## Br1 Cl5 Cs2 Ru1 (#107)
AM05 results
remark: another spin order may be lower
net moment per formula unit: 2.00 μB

## C4 Hf1 Nb3 (#164)
r2SCAN meta-GGA results
net moment per formula unit: 0.00 μB

## Ce1 Cl1 S1 (#61)
HSE06+D3 results
remark: the magnetic order is undecided
net moment per formula unit: 1.00 μB

## Co1 Mo2 Ru1 (#156)
r2SCAN meta-GGA results
remark: another spin order may be lower
net moment per formula unit: 1.35 μB

## Nb1 O1 Si1 (#63)
r2SCAN meta-GGA results
net moment per formula unit: 0.00 μB

## Mg1 O10 P2 V2 (#12)
r2SCAN+U results
net moment per formula unit: 0.00 μB

## Cl4 Os1 Sc4 (#15)
r2SCAN+rVV10 results
net moment per formula unit: 0.00 μB

## SrInPuO6 (P-31c)
r2SCAN meta-GGA results
net moment per formula unit: 1.00 μB

## TbPtP (F-43m)
r2SCAN meta-GGA results
remark: another spin order may be lower
net moment per formula unit: 6.0 μB

## PaAsSe (P4/nmm)
DFT (PBEsol) results
remark: the magnetic order is undecided
net moment per formula unit: 0.00 μB

## SrCaLu2O5 (Cmc21)
r2SCAN meta-GGA results
net moment per formula unit: 0.00 μB

## H3 V2 Zr1 (#148)
r2SCAN meta-GGA results
remark: the magnetic order is undecided
net moment per formula unit: 0.00 μB